Calculated properties

CaIrIn (P-62m) by r2SCAN meta-GGA => unit-cell volume (Z = 3) 194.0 Å³
NaLiRb2S2 (C2) by DFT (PBEsol) => unit-cell volume 346.6 Å³, number of formula units Z 2
Ga3BP4 (R3m) by MACE-MPA-0+D3(BJ) (machine-learned potential) => unit-cell volume (hexagonal axes) 430.2 Å³, number of atoms in the cell 24
TaMoRhPt (Pmmm) by SCAN+rVV10 => unit-cell volume 59.69 Å³, number of formula units Z 1, volume per atom 14.92 Å³
PbB2O3F2 (C2/m) by r2SCAN+rVV10 => unit-cell volume 344.0 Å³, number of formula units Z 4
RbGa3(SeO3)2F6 (P63mc) by r2SCAN meta-GGA => unit-cell volume (36 atoms) 524.2 Å³
Ta2NbAl6 (C222) by rSCAN => unit-cell volume (Z = 2) 300.3 Å³
Zr3TaGa2 (P-3m1) by DFT (PBEsol) => unit-cell volume 111.4 Å³, number of formula units Z 1, volume per atom 18.57 Å³
half-Heusler HfIrSb (F-43m) by DFT (PBEsol) => unit-cell volume (12 atoms) 246.3 Å³
NbWAlC (P63mc) by DFT (PBE) => unit-cell volume 111.9 Å³, number of atoms in the cell 8
HgPt3Se2 (R-3m) by r2SCAN+D4 => unit-cell volume (hexagonal axes, 18 atoms) 421.6 Å³
Pd6SnTe2 (I4mm) by r2SCAN meta-GGA => unit-cell volume 341.6 Å³, number of atoms in the cell 18